First-principles data

Compound & Space group & Method & Unit cell volume (Z = 2) [Å³] \\
\hline
RbV5Te8 (rubidium vanadium telluride) & C2/m & r²SCAN+rVV10 & 746.5 \\